DFT results

When Ga3InSb4 (space group P3m1, #156) is calculated with DFT (r2SCAN), the volume of the conventional unit cell (8 atoms) is 243.5 Å³. When diamond cubic Si (space group Fd-3m) is calculated with DFT (r2SCAN), the unit cell volume is 161.0 Å³ and the number of atoms in the cell is 8.